DFT results

## scheelite HfGeO4
GGA-PBE results
volume of the unit cell: 255.4 Å³
number of formula units Z: 4

## HfO2 [P4_2/nmc]
PET-MAD-S 1.6 (machine-learned potential) results
conventional cell volume: 66.70 Å³
number of formula units Z: 2

## CdS [P6_3mc]
MACE-MPA-0 (machine-learned potential) results
cell volume: 315.7 Å³
number of formula units Z: 6

## Sc4Rh2PdSn [R-3m]
r²SCAN results
volume of the unit cell (hexagonal axes, Z = 3): 440.6 Å³

## YCuZn4 [R3m]
r²SCAN results
conventional cell volume (hexagonal axes): 291.8 Å³
number of formula units Z: 3

## Ba3Os2RuRh3P6 [F222]
PET-MAD-S 1.6 (machine-learned potential) results
cell volume: 1207 Å³
number of formula units Z: 4

## Au5Al [P4/mmm]
LAK results
volume of the conventional unit cell: 110.2 Å³
number of atoms in the cell: 6
volume per atom: 18.37 Å³

## BaSrCu4 [P6/mmm]
GGA-PBEsol results
cell volume V: 134.0 Å³
number of formula units Z: 1
volume per atom: 22.34 Å³

## Al2GaP3 [Imm2]
PET-MAD-S 1.6 (machine-learned potential) results
unit cell volume (12 atoms): 245.2 Å³

## Mg2ZnO3 [P-6m2]
rigid-ion Morse (force field) results
volume of the unit cell: 133.3 Å³
number of formula units Z: 2

## BaIr2Ga5 [C2/m]
GGA-PBEsol results
cell volume V: 311.5 Å³
number of atoms in the cell: 16

## PbZnBP2O9 [P-1]
r²SCAN results
cell volume: 338.2 Å³
number of atoms in the cell: 28
volume per atom: 12.08 Å³